Calculated properties

* Sr₃O₂F in Cmcm: r2SCAN meta-GGA intensity reflection coefficient at 450 nm 8 %, intensity reflection coefficient at 550 nm 12 %, intensity reflection coefficient at 633 nm 13 %, intensity reflection coefficient at 650 nm 16 %
* Sc₉Te₂ in Cmc2₁: r2SCAN meta-GGA mean Bader basin volume V_Bader of Sc 20.8 Å³, mean Bader basin volume V_Bader of Te 37.1 Å³
* C₃₀H₂₀Co₂N₆O₈ in P-1: r²SCAN+rVV10 electron occupation of the 3d subshell per cobalt atom 7.2, normalized first moment of the occupied Co 3d projected density of states about the VBM -1.93 eV, electron occupation of the 2p subshell per carbon atom 2.5, normalized first moment of the occupied C 2p projected density of states about the VBM -6.18 eV, electron occupation of the 2p subshell per oxygen atom 4.7, normalized first moment of the occupied O 2p projected density of states about the VBM -4.73 eV
* Li₂NiO₆I in R3, point defect Pt_Ni, 1 in every 4 substituted: r²SCAN+rVV10 (remark: doubtful: it includes the strain energy of another functional's geometry) substitution energy E_sub -0.43 eV
* Na2Ga2GeO6 in C2/m: HSE06 hybrid DFT calculated smallest direct gap 5.45 eV, calculated band gap including spin-orbit coupling 5.15 eV
* ZnC in P6₃/mmc: r²SCAN+rVV10 Im ε_inter at ħω = 3 eV 11, Im ε_inter at ħω = 5 eV 6.3
* CaInF₅ in C2/c: HSE06 hybrid DFT electronic dielectric constant 1.99, optical refractive index 1.41, birefringence magnitude 0.015, reflectance R (hν < E_g) 0.029, electronic polarisability 6.70 Å³ per formula unit
* Ca₃IrN₃ in Cmcm: r2SCAN meta-GGA atomic volume 15.5 Å3/atom
* Mg₂SiO₄ in P-3m1, -2.4% uniaxial strain parallel to [1-100]: SevenNet-l3i5 (machine-learned potential) E_strained − E_unstrained 2.599 meV per atom, tension-positive uniaxial stress -3.317 GPa
* Sr₂IrCuC in P4/mmm: r2SCAN meta-GGA calculated electronic band gap 0.00 eV
* V₂Fe₃Rh₃ in Pmmm: r2SCAN meta-GGA ρλ product along the least favorable axis 13.5 ×10⁻¹⁶ Ω m², degree of spin polarization of the current -31 %
* K₆Si₂O₇ in P2₁/c: r2SCAN meta-GGA C11 72.3 GPa, C12 32.4 GPa, C13 29.9 GPa, C22 86.7 GPa, C23 34.5 GPa, C33 64.7 GPa
* ZrSe₂S in P2₁/m: r²SCAN+rVV10 E_form -1.33 eV/atom
* InTiSn₂Cl₈ in P-1: r²SCAN+U+rVV10 in-plane electron effective mass 2.5 m_e, electron effective mass for density of states calculations 2.6 m_e, effective density of states for electrons at T = 300 K 1e+20 per cm³, CB1–CB2 separation within the CBM spin channel 0.10 eV, absolute energy difference between the majority- and minority-spin conduction band edges 0.58 eV, hole effective mass m_h* 4.2 m_e
* C22H23ClN2O3 in P1: r²SCAN+rVV10 ΔE(VB1–VB2) 0.15 eV
* ordered Sr₀.₅Ca₁.₅Si in Pmc2₁: r²SCAN+SOC (remark: The undoped crystal's own electrons and holes change the coefficient by 10 μV/K or more up to 10¹⁸ per cm³ at 600 K and up to 10¹⁹ at 900 K, and the second set's often at heavier doping and lower temperature too. Those values, of which some even have their sign reversed, hang on the gap, and on giving electrons and holes the same relaxation time. r2SCAN usually makes a gap too narrow. HSE06 gives these bands a gap of 0.81 eV) S_undoped(600 K) with DOS scattering -535 μV K⁻¹, S_undoped(900 K) with DOS scattering -362 μV K⁻¹